In2Te2S (I4_1md) | r2SCAN+rVV10 | In–S nearest-neighbor distance: 2.43 Å | In–Te nearest-neighbor distance: 2.80 Å